Task: estimate the DFT (LDA) result for B2 YMg.
Answer: cell volume V (Z = 1) 50.84 Å³

Q: What does DFT-r2SCAN give for ZnCrTiS$_4$ (zinc chromium titanium sulfide) (Imma)?
A: The cell volume V is 514.9 Å³, the number of formula units Z is 4 and the volume per atom is 18.39 Å³.

Task: estimate the DFT-PBEsol result for TiPdZnAl intermetallic (F$\bar{4}$3m).
Answer: cell volume V 234.0 Å³ and number of formula units Z 4

Task: estimate the revPBE result for LuAu$_2$ intermetallic (I4/mmm).
Answer: cell volume V (6 atoms) 124.7 Å³